With a thermal average over PBEsol's bands (fitted to HSE06's), we obtain for SrCa3O4 (Pm-3m) a m*_cond (electrons, HSE06 bands) of 0.580 m₀.